DFT results

We ran DFT (PBEsol) on ScInAl2N4 (scandium indium aluminum nitride) (I-4, tetragonal) and found that its unit-cell volume is 199.3 Å³ and its number of formula units Z is 2.

When Hg2SiTe4 (I-4) is calculated with r2SCAN+rVV10, the unit-cell volume (14 atoms) is 448.7 Å³.

When Tm4Os7Ge6 (Im-3m) is calculated with r2SCAN meta-GGA, the unit-cell volume (34 atoms) is 565.1 Å³.

We ran r2SCAN meta-GGA on calcium titanium silicate (CaTiSiO5) (Cmme, orthorhombic) and found that its unit-cell volume (32 atoms) is 427.2 Å³.